Computed values

CdCN2 in R-3m by LDA → unit-cell volume (hexagonal axes, Z = 3) 150.1 Å³
HgCuTa₂O₆ in No. 155 by PBEsol → unit-cell volume (hexagonal axes, Z = 3) 355.4 Å³
PtAuSn₂ in No. 164 by PBEsol → volume of the unit cell 85.78 Å³, number of formula units Z 1, volume per atom 21.45 Å³
SnSe in No. 63 by HSE06+D3 → cell volume (8 atoms) 198.9 Å³
Cu₄Ru₂NiAl₉ in No. 99 by PET-OMat-S (machine-learned potential) → unit-cell volume 216.6 Å³, number of formula units Z 1
YPdMgGe2 in I-4m2 by PBEsol → cell volume V 184.3 Å³, number of formula units Z 2
LuHf₂O₅I in No. 14 by r²SCAN → unit cell volume (36 atoms) 554.0 Å³
BiHB₂O₅ in No. 1 by r²SCAN → unit-cell volume (Z = 1) 85.86 Å³
Hf₆ZnGa in No. 123 by r²SCAN → unit cell volume 157.8 Å³, number of formula units Z 1, volume per atom 19.73 Å³
ScAuIn₅ in No. 123 by r²SCAN → cell volume V 163.9 Å³, number of formula units Z 1
La₅Sn₃ in No. 193 by r²SCAN → conventional cell volume (Z = 2) 556.3 Å³, volume per atom 34.77 Å³
Se₄O₉ in No. 148 by r²SCAN+D3(BJ) → unit-cell volume (hexagonal axes, 78 atoms) 980.0 Å³
Pt₂GaAl₃ in No. 26 by r²SCAN → unit cell volume 186.8 Å³, number of atoms in the cell 12, volume per atom 15.57 Å³
La₆NO₅ in No. 12 by MACE-MPA-0 (machine-learned potential) → volume of the unit cell 404.6 Å³, number of formula units Z 2, volume per atom 16.86 Å³
V₂CSn in No. 166 by r²SCAN+SOC → conventional cell volume (hexagonal axes) 164.6 Å³, number of formula units Z 3
Sc₂TaCo in No. 44 by PET-OMAD-S (machine-learned potential) → unit-cell volume (Z = 2) 140.5 Å³, volume per atom 17.56 Å³
LiAg2Sb in Fm-3m by MACE-MPA-0 (machine-learned potential) → volume of the unit cell 305.9 Å³, number of atoms in the cell 16
CuB₂AsS₂ in No. 119 by r²SCAN → unit cell volume (12 atoms) 169.2 Å³
NaLaSe₂ in No. 166 by r²SCAN+rVV10 → conventional cell volume (hexagonal axes, 12 atoms) 336.5 Å³
half-Heusler HfPtSn by LAK → cell volume V (12 atoms) 263.4 Å³, volume per atom 21.95 Å³
HfSn2GeO8 in P2/m by PBE → volume of the unit cell 142.9 Å³, number of atoms in the cell 12
BaCaCu₈P₄ in No. 12 by PBEsol → unit cell volume 441.2 Å³, number of formula units Z 2, volume per atom 15.76 Å³
MgCdZnS3 in P3m1 by r²SCAN → cell volume (Z = 1) 135.0 Å³
Ca₃NiO₄F in No. 140 by PBE+U → volume of the unit cell (36 atoms) 455.4 Å³